First-principles data

[r2SCAN + SOC] cubic CrMn2Zn in Fm-3m: spin magnetisation = 0.84 T
[r2SCAN+rVV10] monoclinic Sb2AsSe2 in C2/m, 300 K: median speed (heat carriers along the best direction) = 1.5 km/s, median lifetime (heat carriers along the best direction) = 9.9 ps
[r2SCAN] ZrTi2C in C2/m: volume = 16 Å³ per atom
[PBEsol] monoclinic Cd2HgTe3 in C2, vanadium atom occupying a Cd lattice site, doped with 5.56% vanadium: lattice constant a = 7.779 Å, lattice constant b = 4.454 Å, lattice constant c = 10.33 Å, mean distance from the doped site to its 4 nearest neighbours = 2.786 Å, change in volume per atom = -1.438 %
[PBEsol] tetragonal PbZr2O2 in I4/mmm: volume = 16 Å³ per atom
[r2SCAN] Sc2Al3Ge in R-3m: plasma frequency = 3.04 eV, rms Fermi velocity = 4.55 ×10⁵ m/s, resistivity times mean free path = 24.9 ×10⁻¹⁶ Ω m², lowest plasma frequency = 2.87 eV, highest plasma frequency = 3.11 eV, resistivity times mean free path along best axis = 23.6 ×10⁻¹⁶ Ω m²
[vdW-DF-C09] tetragonal LaAuZn2Sn in I4mm: volume = 22 Å³ per atom
[r2SCAN] monoclinic SrLa2PtO6 in P21/c: field gradient Vzz (Sr) = -4.34 ×10²¹ V/m², field gradient's asymmetry (Sr) = 0.26, quadrupole coupling size (Sr) = 32.0 MHz, highest NQR line (Sr) = 5.30 MHz, field gradient Vzz (La) = -15.5 ×10²¹ V/m², field gradient's asymmetry (La) = 0.54
[r2SCAN] rhombohedral La2Mg2Ni15 in R-3m: plasma frequency = 2.79 eV, rms Fermi velocity = 2.28 ×10⁵ m/s, resistivity times mean free path = 18.4 ×10⁻¹⁶ Ω m², lowest plasma frequency = 2.77 eV, highest plasma frequency = 2.80 eV, resistivity times mean free path along best axis = 17.7 ×10⁻¹⁶ Ω m²
[r2SCAN] monoclinic yttrium disulfide in C2/m: highest polar longitudinal frequency = 325 cm-1
[r2SCAN] orthorhombic ZrSnO4 in Cmmm: elastic constant (C44) = 89.0 GPa, elastic constant (C55) = 107 GPa, elastic constant (C66) = 38.2 GPa
[PBEsol] rhombohedral Ba2TlIO6 in R-3: computed band gap = 1.8 eV
[r2SCAN+rVV10] cubic AgSc5Se8 in F-43m: electron density of states mass = 1.3 m_e, effective density of conduction states at 300 K = 3.6e+19 per cm³, distance to the next conduction band = 0.00 eV, hole mass = 1.3 m_e, hole density of states mass = 3.6 m_e, effective density of valence states at 300 K = 1.7e+20 per cm³
[r2SCAN] monoclinic Cu2ScO4 in C2/c: elastic constant (C44) = 63.5 GPa, elastic constant (C55) = 88.4 GPa, elastic constant (C66) = 76.7 GPa, elastic constant (C15) = -31.2 GPa, elastic constant (C25) = -5.3 GPa, elastic constant (C35) = 15.2 GPa
[r2SCAN+U+rVV10 shifted to the HSE06 gap] monoclinic Co5FeO12 in C2/m: refractive index at 589 nm (perpendicular to the ab plane) = 2.70, refractive index at 589 nm (along b) = 3.84, refractive index at 589 nm (along a) = 3.84
[LMBJ] monoclinic PbGe2Cl6 in C2/m, -3% [100] uniaxial strain, lateral dimensions fixed: hole mass (harmonic mean over directions) = 2.696 m_e
[r2SCAN] monoclinic LuGaO in P21/c: net moment = 0.0 μB per atom
[G0W0@r2SCAN] AlB2-type beryllium diboride: lifetime of electrons at 2 eV by G0W0 = 11.3 fs, inelastic mean free path of electrons at 2 eV by G0W0 = 17.7 nm, inelastic mean free path of electrons at 5 eV by G0W0 = 5.2 nm, lifetime of holes at 2 eV by G0W0 = 8.5 fs, inelastic mean free path of holes at 2 eV by G0W0 = 9.2 nm
[r2SCAN] monoclinic Ca5Pd4 in C2/m: width of hyperbolic range = 0.00 eV, mean interband ε2 from 800 to 2500 nm = 32
[r2SCAN] rhombohedral PdFeO2 in R-3m, using the PdCoO2 cell parameters: density of states within about 0.2 eV of the Fermi level = 0.781 states/eV per atom, mean Fermi velocity = 2.449 10⁵ m/s, spin polarisation near the Fermi level = -7.61 %, largest spin moment on one atom = 2.577 μB
[r2SCAN] Rb2Sn(PO4)2 in P-3: volume = 16 Å³ per atom
[r2SCAN] orthorhombic PtGa2Al6 in Immm: elastic constant (C11) = 166 GPa, elastic constant (C12) = 82.4 GPa, elastic constant (C13) = 45.1 GPa, elastic constant (C22) = 123 GPa, elastic constant (C23) = 62.3 GPa, elastic constant (C33) = 162 GPa
[r2SCAN] tetragonal CaAu2Zn2 in I4/mmm: states at the Fermi level per eV per atom of its element (Ca 3d) = 0.42, states at the Fermi level per eV per atom of its element (Au 5d) = 0.055, states at the Fermi level per eV per atom of its element (Zn 3d) = 0.005
[r2SCANh] cubic In24Al7SbP32 in P-43m: energy of formation = -0.4 eV per atom
[PBEsol] AgNb6S8 in P-6: net moment = 0.0 μB per atom
[r2SCAN+rVV10] P3121 AlPO4(10-10) on P2/c YTaO4(001): shortest distance across = 1.86 Å
[r2SCAN+rVV10 and r2SCAN] tetragonal copper tungsten selenide in I-42m: electron Frohlich coupling = 0.161, electron polaron binding = 4.5 meV, electron polaron mass = 1.3 m_e, hole Frohlich coupling = 0.122, hole polaron binding = 3.4 meV, hole polaron mass = 0.81 m_e
[r2SCAN] monoclinic Co2VSe4 in Cm: elastic constant (C11) = 119 GPa, elastic constant (C12) = 49.2 GPa, elastic constant (C13) = 54.1 GPa, elastic constant (C22) = 143 GPa, elastic constant (C23) = 62.7 GPa, elastic constant (C33) = 163 GPa
[r2SCAN] monoclinic lithium gadolinium tetraphosphate in C2/c: bulk modulus = 60 GPa
[r2SCAN] Mn2Co in C2/m: elastic constant (C11) = 176 GPa, elastic constant (C12) = 78.2 GPa, elastic constant (C13) = 87.8 GPa, elastic constant (C22) = 256 GPa, elastic constant (C23) = 2.3 GPa, elastic constant (C33) = 266 GPa
[r2SCAN] hexagonal Ta5Si3N in P63/mcm (remark: metallic, and in good metals electrons carry most of the heat): bulk over shear modulus = 1.80, longitudinal sound speed = 5.70 km/s, transverse sound speed = 3.22 km/s, mean sound speed = 3.58 km/s, Debye temperature = 439 K, minimum lattice thermal conductivity = 1.1 W/(m K)
[r2SCAN+rVV10] monoclinic La5YP6 in C2/m, (131) facet, La5YP6-terminated, with La5YP6 beneath: tensile surface stress averaged over directions = 1.2 N/m